Simulation summary

At the r2SCAN+rVV10 level, ZnIn2SnO6 in Ibca shows a net magnetic moment of 0.00 μB per formula unit.
At the r2SCAN meta-GGA level, AsCa in P-62m, No. 189 shows a net magnetic moment of 0.00 μB per formula unit.
At the r2SCAN+U level, NiO3Ra in P63/mmc, No. 194 shows a net magnetic moment of 0.00 μB per formula unit.
At the r2SCAN meta-GGA level, Mo2SbTa in P4/nmm, No. 129 shows a net magnetic moment of 0.00 μB per formula unit.
At the r2SCAN meta-GGA level, CoH5NaRb in Pmmm, No. 47 shows a net magnetic moment of 0.00 μB per formula unit.
At the DFT-LDA level, S7TeV2W2 in P3m1, No. 156 shows a net magnetic moment of 0.5 μB per formula unit.
According to HSEsol, BaCaCsH3S in P4/nmm, No. 129 has a net magnetic moment of 0.00 μB per formula unit.
At the r2SCAN+rVV10 level, AgAs5Si3 in P21/c, No. 14 shows a net magnetic moment of 0.00 μB per formula unit.
According to HSE06 hybrid DFT, Cd2Fe in Cmcm, No. 63 (remark: another spin order may be lower) has a net magnetic moment of 2.90 μB per formula unit.
At the optB86b-vdW level, MnO6PdSr4 in C2/m, No. 12 (remark: another spin order may be lower) shows a net magnetic moment of 3.81 μB per formula unit.
At the DFT (PBEsol) level, Ge24MnPt11 in P2/m, No. 10 shows a net magnetic moment of 0.00 μB per formula unit.
At the r2SCAN+U level, CeO3V in P21/m, No. 11 (remark: the magnetic order is undecided) shows a net magnetic moment of 0.46 μB per formula unit.